DFT results

PtSbAs (P2₁3, cubic), (001) slab, film thickness 9.3 Å | GGA-PBEsol | γ_surf: 1.05 J/m²
Zn₂NiSc₃ (P4/mmm, tetragonal), (101) slab, film thickness 12.3 Å | HISS (remark: doubtful: it includes the strain energy of another functional's geometry) | γ_surf: 1.57 J/m²
Ni₂Pt₂CoMn (P2/m, monoclinic), (001) slab, film thickness 6.3 Å | LDA (remark: doubtful: it includes the strain energy of another functional's geometry) | γ_surf: 1.83 J/m²
LaPtPdIn (P63mc), (10-10) surface, 4.0 Å film | PET-OMAD-S (machine-learned potential) | γ_surf: 1.31 J/m²